Simulation summary

Q: What does DFT-r2SCAN give for NbSiO4 in P1?
A: The largest atomic moment is 0.06 μB, the magnetisation is 0.00 T, the size of the spin polarisation at Fermi level is 74 % and the lead of parallel spins over the best other order is 6 meV per magnetic atom.

Task: estimate the DFT-r2SCAN result for monoclinic Na4CdFe2SnO8 in C2/m, #12.
Answer: largest atomic moment 3.91 μB, magnetisation 0.00 T and lead of parallel spins over the best other order -25 meV per magnetic atom

Q: What does r2SCAN+U give for BaMnTaO5 in P-1?
A: The largest atomic moment is 3.30 μB, the magnetisation is 0.00 T and the lead of parallel spins over the best other order is -25 meV per magnetic atom.

Q: What does DFT-r2SCAN give for monoclinic Sr-Ti-Au compound SrTi3Au5 in P2_1/m, #11?
A: The largest atomic moment is 1.16 μB, the magnetisation is 0.00 T, the size of the spin polarisation at Fermi level is 0.00 % and the lead of parallel spins over the best other order is -9 meV per magnetic atom.

Task: estimate the r2SCAN+U result for Mg4MnO5 in I4/m.
Answer: largest atomic moment 4.17 μB, magnetisation 0.00 T and lead of parallel spins over the best other order -24 meV per magnetic atom

Q: What does DFT-r2SCAN give for monoclinic TaWCo4B2 (tantalum tungsten cobalt boride) in P2_1/m, #11?
A: The largest atomic moment is 1.20 μB, the magnetisation is 0.00 T, the size of the spin polarisation at Fermi level is 0.00 % and the lead of parallel spins over the best other order is -26 meV per magnetic atom.

Q: What does DFT-HSE06 give for orthorhombic BFO in Pna2_1, #33?
A: The largest atomic moment is 3.79 μB, the magnetisation is 0.00 T and the lead of parallel spins over the best other order is -136 meV per magnetic atom.
Measurements on BiFeO3 (R3c) find an ordered moment of 3.75 μB (for Fe) and a saturation magnetisation of 0.03213 T (298 K, weak ferromagnetism of thin film, fields up to 10 kOe, VSM).

Task: estimate the DFT-r2SCAN result for Mo2MnFeB3 in Cmcm.
Answer: largest atomic moment 2.61 μB, magnetisation 0.03 T, size of the spin polarisation at Fermi level 4 % and lead of parallel spins over the best other order -115 meV per magnetic atom

Q: What does DFT-r2SCAN give for Mn2RhTe6 in P-31m?
A: The largest atomic moment is 3.62 μB, the magnetisation is 0.00 T, the size of the spin polarisation at Fermi level is 0.00 % and the lead of parallel spins over the best other order is -11 meV per magnetic atom.

Q: What does r2SCAN+U give for Zn3FeO4 in P21?
A: The largest atomic moment is 3.29 μB, the magnetisation is 0.00 T and the lead of parallel spins over the best other order is -47 meV per magnetic atom.

Q: What does DFT-r2SCAN give for cubic Gd3In5O12 (gadolinium indium oxide) in Ia-3d, #230 (remark: the magnetic order is undecided)?
A: The largest atomic moment is 6.91 μB, the magnetisation is 0.87 T and the lead of parallel spins over the best other order is 0.0 meV per magnetic atom.

Q: What does r2SCAN+U give for LaMnAlO4 in P1?
A: The largest atomic moment is 4.24 μB and the lead of parallel spins over the best other order is -88 meV per magnetic atom.

Task: estimate the r2SCAN+rVV10 result for orthorhombic NiMnS2 (nickel manganese sulfide) in Pmma, #51.
Answer: largest atomic moment 4.10 μB, magnetisation 0.00 T and lead of parallel spins over the best other order -278 meV per magnetic atom

Task: estimate the DFT-r2SCAN result for orthorhombic NaSrNbVO6 in Fdd2, #43.
Answer: largest atomic moment 0.68 μB, magnetisation 0.00 T and lead of parallel spins over the best other order -4.4 meV per magnetic atom

Task: estimate the DFT-r2SCAN result for Ti2Zn2Al in P4/m.
Answer: largest atomic moment 0.54 μB, magnetisation 0.00 T, size of the spin polarisation at Fermi level 0.00 % and lead of parallel spins over the best other order -12 meV per magnetic atom

Task: estimate the r2SCAN+U result for triclinic Ni2MoO6 (nickel molybdenum oxide) in P-1, #2 (remark: the magnetic order is undecided).
Answer: largest atomic moment 1.64 μB, magnetisation 0.44 T, size of the spin polarisation at Fermi level 100 % and lead of parallel spins over the best other order 1 meV per magnetic atom

Q: What does r2SCAN+rVV10 give for NiTiTe2 in P-3m1?
A: The largest atomic moment is 0.64 μB, the magnetisation is 0.00 T and the size of the spin polarisation at Fermi level is 38 %.

Task: estimate the r2SCAN+U result for orthorhombic FeSbO3 in Cmc2_1, #36.
Answer: largest atomic moment 3.79 μB, magnetisation 0.00 T and lead of parallel spins over the best other order -144 meV per magnetic atom

Q: What does DFT-r2SCAN give for monoclinic TbOsO4 (terbium osmium oxide) in P2_1/c, #14 (remark: 4f moments left out)?
A: The largest atomic moment is 1.15 μB, the magnetisation is 0.00 T and the lead of parallel spins over the best other order is -256 meV per magnetic atom.

Q: What does r2SCAN+U give for orthorhombic CuMnSbO4 in Imma, #74?
A: The largest atomic moment is 4.21 μB, the magnetisation is 0.00 T, the size of the spin polarisation at Fermi level is 0.00 % and the lead of parallel spins over the best other order is -10 meV per magnetic atom.

Q: What does r2SCAN+U give for triclinic Bi8Fe5Cr3O24 (bismuth iron chromium oxide) in P1, #1?
A: The largest atomic moment is 3.92 μB, the magnetisation is 0.05 T and the lead of parallel spins over the best other order is -86 meV per magnetic atom.

Q: What does DFT-r2SCAN give for tetragonal Fe-Ni compound Fe7Ni3 in P4/mmm, #123?
A: The largest atomic moment is 2.93 μB, the magnetisation is 2.17 T, the size of the spin polarisation at Fermi level is 62 % and the lead of parallel spins over the best other order is 27 meV per magnetic atom.
When Fe0.7Ni0.3 (alloy, fcc, Fm-3m) is measured, the saturation moment per atom is 1.16 μB (powder, 5 K, 5 μm single-crystal particles, magnetization curve extrapolation).

Q: What does DFT-r2SCAN give for Fe5Co4Al in P4/mmm?
A: The largest atomic moment is 3.10 μB, the magnetisation is 0.00 T, the size of the spin polarisation at Fermi level is 0.00 % and the lead of parallel spins over the best other order is -11 meV per magnetic atom.

Task: estimate the r2SCAN+U result for cubic Ba7Ni2O9 (barium nickel oxide) in Fm-3m, #225.
Answer: largest atomic moment 1.69 μB, magnetisation 0.00 T and lead of parallel spins over the best other order -20 meV per magnetic atom

Q: What does DFT-r2SCAN give for orthorhombic Ni2Pd6Sb (nickel palladium antimonide) in Immm, #71 (remark: the magnetic order is undecided)?
A: The largest atomic moment is 1.03 μB, the magnetisation is 0.00 T, the size of the spin polarisation at Fermi level is 0.00 % and the lead of parallel spins over the best other order is -2.4 meV per magnetic atom.

Q: What does DFT-r2SCAN give for orthorhombic Th-Fe-Al compound ThFe2Al3 in Cmmm, #65?
A: The largest atomic moment is 2.43 μB, the magnetisation is 0.00 T, the size of the spin polarisation at Fermi level is 0.00 % and the lead of parallel spins over the best other order is -20 meV per magnetic atom.

Q: What does DFT-r2SCAN give for Ba2CoAs2 in Ibam?
A: The largest atomic moment is 2.07 μB, the magnetisation is 0.00 T and the lead of parallel spins over the best other order is -55 meV per magnetic atom.

Task: estimate the DFT-r2SCAN result for tetragonal Ni11Sb (nickel antimonide) in P4/nmm, #129 (remark: the magnetic order is undecided).
Answer: largest atomic moment 0.85 μB, magnetisation 0.59 T, size of the spin polarisation at Fermi level 64 % and lead of parallel spins over the best other order 0.0 meV per magnetic atom

Q: What does DFT-r2SCAN give for cubic iron mononitride in F-43m, #216?
A: The largest atomic moment is 3.18 μB, the magnetisation is 0.00 T and the lead of parallel spins over the best other order is -261 meV per magnetic atom.

Q: What does DFT-r2SCAN give for monoclinic Cr-Au-Bi compound CrAu7Bi in Pm, #6?
A: The largest atomic moment is 3.82 μB, the magnetisation is 0.00 T, the size of the spin polarisation at Fermi level is 2 % and the lead of parallel spins over the best other order is -56 meV per magnetic atom.

Task: estimate the DFT-r2SCAN result for In2GeO2 in Immm.
Answer: largest atomic moment 0.19 μB, magnetisation 0.00 T, size of the spin polarisation at Fermi level 0.00 % and lead of parallel spins over the best other order -10 meV per magnetic atom

Task: estimate the r2SCAN+U result for cubic Cu6InO8 (copper indium oxide) in Fm-3m, #225 (remark: the magnetic order is undecided).
Answer: largest atomic moment 0.63 μB, magnetisation 0.06 T and lead of parallel spins over the best other order -29 meV per magnetic atom